{"formula": "AsK3O3S", "sg": "R3c", "xc": "r2SCAN meta-GGA", "sulfur electric field gradient (Vzz) [×10²¹ V/m²]": 18.5, "asymmetry parameter of the electric field gradient at S": 0.00, "absolute value of eQV_zz/h at the sulfur nucleus [MHz]": 31.0, "highest nuclear quadrupole resonance frequency of sulfur [MHz]": 15.5}
{"formula": "AlCo3Hf2", "sg": "P63/mmc", "xc": "r2SCAN meta-GGA", "hafnium electric field gradient (Vzz) [×10²¹ V/m²]": 9.35, "asymmetry parameter of the electric field gradient at Hf": 0.03, "absolute value of eQV_zz/h at the hafnium nucleus [MHz]": 762, "highest nuclear quadrupole resonance frequency of hafnium [MHz]": 163, "cobalt electric field gradient (Vzz) [×10²¹ V/m²]": -2.78, "asymmetry parameter of the electric field gradient at Co": 0.45}
{"formula": "Br8CsPa2", "sg": "P-1", "xc": "r2SCAN+rVV10", "cesium electric field gradient (Vzz) [×10²¹ V/m²]": 5.30, "asymmetry parameter of the electric field gradient at Cs": 0.51, "absolute value of eQV_zz/h at the cesium nucleus [MHz]": 0.440, "highest nuclear quadrupole resonance frequency of cesium [MHz]": 0.092}
{"formula": "OTe2Y2", "sg": "Ibam", "xc": "r2SCAN+rVV10", "yttrium electric field gradient (Vzz) [×10²¹ V/m²]": 9.25, "asymmetry parameter of the electric field gradient at Y": 0.40, "oxygen electric field gradient (Vzz) [×10²¹ V/m²]": 0.30, "asymmetry parameter of the electric field gradient at O": 0.46, "absolute value of eQV_zz/h at the oxygen nucleus [MHz]": 0.184, "highest nuclear quadrupole resonance frequency of oxygen [MHz]": 0.053}
{"formula": "ErRbS3Zn", "sg": "Cmcm", "xc": "r2SCAN+rVV10", "rubidium electric field gradient (Vzz) [×10²¹ V/m²]": 2.29, "asymmetry parameter of the electric field gradient at Rb": 0.31, "absolute value of eQV_zz/h at the rubidium nucleus [MHz]": 7.41, "highest nuclear quadrupole resonance frequency of rubidium [MHz]": 3.76, "zinc electric field gradient (Vzz) [×10²¹ V/m²]": -4.55, "asymmetry parameter of the electric field gradient at Zn": 0.13}
{"formula": "La2YScO", "sg": "P4/mmm", "xc": "r2SCAN+rVV10", "scandium electric field gradient (Vzz) [×10²¹ V/m²]": 2.76, "asymmetry parameter of the electric field gradient at Sc": 0.00, "absolute value of eQV_zz/h at the scandium nucleus [MHz]": 14.7, "highest nuclear quadrupole resonance frequency of scandium [MHz]": 3.15, "oxygen electric field gradient (Vzz) [×10²¹ V/m²]": -2.28, "asymmetry parameter of the electric field gradient at O": 0.00}
{"formula": "CuAgGa2", "sg": "R3m", "xc": "r2SCAN meta-GGA", "copper electric field gradient (Vzz) [×10²¹ V/m²]": -0.76, "asymmetry parameter of the electric field gradient at Cu": 0.00, "absolute value of eQV_zz/h at the copper nucleus [MHz]": 4.03, "highest nuclear quadrupole resonance frequency of copper [MHz]": 2.01, "silver electric field gradient (Vzz) [×10²¹ V/m²]": 1.49, "asymmetry parameter of the electric field gradient at Ag": 0.00}
{"formula": "Pt9AgSn2", "sg": "P4/mmm", "xc": "r2SCAN meta-GGA", "silver electric field gradient (Vzz) [×10²¹ V/m²]": 0.87, "asymmetry parameter of the electric field gradient at Ag": 0.00, "tin electric field gradient (Vzz) [×10²¹ V/m²]": -0.84, "asymmetry parameter of the electric field gradient at Sn": 0.00}